Formula & Space group & System & Method & DOS near E_F (about ±0.2 eV) [states/eV per atom] \\
\hline
Cu3AlTe4 & I-42m & +1% uniaxial strain parallel to [001] & DFT (r2SCAN) & 0.601 \\